| Formula | Space group | Method | Result |
|---|---|---|---|
| bismuth zinc titanate | I4mm | r2SCAN | ρ 7.82 g/cc; decomposition energy ΔEd (compound minus competing phases) 50 meV atom⁻¹; atomisation energy per atom 4.72 eV per atom |
| tantalum monosulfide | P6̄m2 | r2SCAN | bulk modulus 210 GPa; shear modulus 103 GPa; Young's modulus E 265 GPa |
| Li₅NBr₂ | Immm | r2SCAN | average volume per atom 17.2 Å³ per atom |
| C15 LaPt2 | Fd-3m | PET-OMAD-S (machine-learned potential) | bulk elastic modulus 145 GPa |